Computed values

Task: estimate the DFT (r2SCAN) result for CsFe4As2 in R-3m (remark: the magnetic order is undecided).
Answer: maximum local magnetic moment 2.83 μB, magnetic polarization J 0.93 T, absolute spin polarisation at the Fermi level 4 % and ferromagnetic stabilization energy relative to the lowest competing magnetic order 0.0 meV per magnetic atom

Q: What does Boltzmann equation in the hybrid HSE06 give for UV(BO₃)₂ in R3̄ (temperature: 300, grain: 50) (remark: without scattering by spins)?
A: The average lattice thermal conductivity at 300 K from the Boltzmann transport equation (HSE06) is 8.03 W m-1 K-1, the HSE06 Boltzmann-transport lattice thermal conductivity κl along the poorest-conducting direction at 300 K is 7.08 W m-1 K-1, the κL anisotropy (max/min) at 300 K from the HSE06 phonon BTE is 1.20 and the orientation-averaged phonon thermal conductivity at 300 K for a crystallite size of 50 nm, calculated with the HSE06 hybrid functional is 3.8 W m-1 K-1.

Q: What does hybrid DFT (HSE06) give for Zr on Sc's site in ScIn(BO3)2 in R-3 (remark: further charges may be stable)?
A: The (0/+) thermodynamic transition level above the valence band edge is 5.16 eV, the (0/+) thermodynamic transition level below the conduction band edge is 0.81 eV, the (−/0) thermodynamic transition level above the valence band edge is 5.40 eV, the (−/0) thermodynamic transition level below the conduction band edge is 0.58 eV, the (3−/−) thermodynamic transition level above the valence band edge is 5.82 eV and the (3−/−) thermodynamic transition level below the conduction band edge is 0.16 eV.

Q: What does r2SCAN+rVV10 give for GeO in Pbcm?
A: The hull distance is 278 meV/atom, the cohesive energy of the solid is 4.60 eV per atom and the density is 4.96 g/cm3.

Q: What does r2SCAN with HSE06 band edges give for TaNi2 on c-BN(110) (remark: this method failed its lab check)?
A: The n-type Schottky barrier height is 3.14 eV and the p-type Schottky barrier height is 2.64 eV.

Q: What does DFT (r2SCAN) give for ZrPdAl5 in P4/mmm?
A: The L* (CIELAB colour) is 76, the a* coordinate in CIELAB color space is 0.00, the b* (CIELAB color) is 2 and the colour coordinate C* (CIELAB) is 2.

Q: What does hybrid DFT (HSE06) give for CuCoP₂O₇ in P1?
A: The max abs(m) in Co atomic spheres is 2.58 μB and the max abs(m) in Cu atomic spheres is 0.80 μB.

Task: estimate the r2SCAN+rVV10 result for Na₃Pm₂HoSe₆ in C2/m (remark: 4f levels left out).
Answer: hull distance 3 meV/atom and density 5.33 g/cm3

Task: estimate the DFT (r2SCAN) result for Ni₂CoSi in P4/mmm.
Answer: largest magnetic moment from the spin density integrated over an atomic sphere 1.13 μB

Task: estimate the DFT (r2SCAN) result for RbLuO2 in R-3m (at 300 K).
Answer: lattice component of thermal conductivity (κl) 9.2 W m-1 K-1, phonon thermal conductivity of the isotopically pure crystal 9.3 W m-1 K-1, lattice thermal conductivity at a crystallite size of 100 nm 6.8 W m-1 K-1, lattice thermal diffusivity 4.2 mm²/s, CV per unit volume 2.22 MJ/(m³ K) and anharmonic phonon linewidth as a percentage of phonon frequency (weighted by heat capacity) 1.8

Task: estimate the PET-MAD-S 1.6 (machine-learned potential) result for Pd₅Ag₂Bi in I4/mmm.
Answer: softest optical mode frequency at q = 0 (negative if unstable) 77.92 1/cm

Q: What does DFT (PBEsol) give for Ca₆Ta₇N₁₄ in R3̄ (wavelength: 555, thickness: 200)?
A: The smallest principal plasma frequency ħω_p is 2.92 eV, the principal plasma energy ratio ħω_p,mid/ħω_p,max is 1, the optical transmission window width above the lowest-energy plasmon is 0.00 eV, the optical reflectivity at a wavelength of 555 nm is 29 %, the localised surface plasmon Q factor (−ε1/ε2) for 555 nm light is 0.00 and the L* value is 60.

Task: estimate the PBEsol+DMFT result for ordered Rb₂Zr₀.₅Ti₀.₅P₂ in I222.
Answer: largest local d moment surviving at long times in the paramagnet 0.000 μB and largest unscreened (instantaneous) d-shell local moment 1.525 μB

Task: estimate the OFR2 result for a Li-on-Pd substitution (4-fold site) in La₂Pd₃CuAl₄ in P4̄m2 (substitution level 1/12).
Answer: DOS within ~0.4 eV of EF 0.717 states/eV per atom

Q: What does r2SCAN+U give for SrLaNiO₄ in Cmcm (at a temperature of 300 K)?
A: The third-order force as a percentage of the second-order force for classical thermal displacements is 16, the four-phonon share of heat-carrying phonon scattering in per cent is 11 and the percentage contribution of tunneling to thermal conductivity is 15.

Task: estimate the r2SCAN+rVV10 result for Ba₃TiSb₃ in Cmce.
Answer: formation energy from the elements -1.1 eV per atom

Task: estimate the DFT (r2SCAN) result for Mg₅In₆Ga in Immm.
Answer: elastic constant C44 14.7 GPa, elastic constant C55 18.8 GPa and elastic constant C66 13.4 GPa

Q: What does DFT (r2SCAN) give for MgRhGe₄ in I4/mcm?
A: The L* (CIELAB colour) is 80, the a* coordinate in CIELAB color space is 2, the b* (CIELAB color) is -1 and the colour coordinate C* (CIELAB) is 2.

Q: What does r2SCAN+rVV10 give for C₄H₁₀N₈O₆ in P1̄?
A: The number of electrons in occupied 2p states per N atom is 3.3 and the DOS-weighted average of E − E_VBM over occupied N 2p states is -6.03 eV.

Task: estimate the DFT (r2SCAN) result for the (101) face of Ti₂Pt₂GaSb in I4̄2d (a half-occupied layer of Pt termination above TiSb, Pt and TiGa, from the bulk band edges).
Answer: VBM depth below vacuum 4.6 eV

Task: estimate the r2SCAN+rVV10 result for the (0001) face of CrNb₃S₆ in P6₃22.
Answer: surface energy 1.0 J/m²

Q: What does DFT (r2SCAN) give for Cs₂LiF₃ in C2/m?
A: The mean atoms-in-molecules (AIM) basin volume for Cs is 34.0 Å³, the mean atoms-in-molecules (AIM) basin volume for Li is 2.9 Å³ and the mean atoms-in-molecules (AIM) basin volume for F is 17.6 Å³.

Task: estimate the r2SCAN+U result for TlPu₂Cl₆ in C2/m.
Answer: avg. Bader charge (Tl) 0.80 e, avg. Bader charge (Pu) 1.84 e and avg. Bader charge (Cl) -0.75 e

Task: estimate the DFT (r2SCAN) result for the (101) face of Sc₃C₄ in P4/mnc (ScC termination above ScC and C and, on the other side, C termination above C).
Answer: mean surface energy γ 1.61 J/m² and mean direction-averaged surface stress (tensile positive) 0.2 N/m